orthorhombic perovskite NdO3Sc / DFT-r2SCAN / heat capacity at constant volume (50 K) 15.0 J/(mol K) / heat capacity at constant volume (100 K) 40.5 J/(mol K) / heat capacity at constant volume (200 K) 80.5 J/(mol K) / heat capacity at constant volume (298 K) 99.5 J/(mol K) / heat capacity at constant volume (600 K) 117.5 J/(mol K) / heat capacity at constant volume (1000 K) 122.0 J/(mol K)
Li4Ni [I4/mmm, No. 139] / PBEsol+DMFT / Sommerfeld parameter γ 9.375 mJ/(mol K²)
Co2CuTa [P4/mmm, No. 123] / DFT-r2SCAN / hull distance 92 meV atom⁻¹ / cohesive energy 5.34 eV per atom / DOS at the Fermi level 0.12 per eV per atom / Sommerfeld constant without mass enhancement 1.12 mJ/(mol K²) / mass per unit volume 12.43 g/cc / energy of formation including the spin-orbit interaction -0.018 eV per atom
YFeGa3 [Pm-3m] / DFT-r2SCAN / hull distance 100 meV atom⁻¹ / cohesive energy 3.87 eV per atom / DOS at the Fermi level 0.43 per eV per atom / Sommerfeld constant without mass enhancement 5.10 mJ/(mol K²) / mass per unit volume 6.82 g/cc